Calculated properties

[r2SCAN meta-GGA] Hf4AuZnN2 (No. 187): partial DOS of Hf 5d states at EF per eV and Hf atom = 0.64, partial DOS of Au 5d states at EF per eV and Au atom = 0.10, partial DOS of Zn 3d states at EF per eV and Zn atom = 0.031, partial DOS of N 2p states at EF per eV and N atom = 0.088
[r2SCAN meta-GGA] Mn4Rh6CuAuIn4 (P21): magnetization M = 1.13 μ_B/atom
[PBE0] ordered MgS0.25Te0.75 (No. 8), +2% isotropic strain within the (001) plane: computed lowest direct band-gap energy E_dir = 3.247 eV
[HSE06 hybrid DFT] KFeCl3 (No. 62): computed band gap Eg = 3.90 eV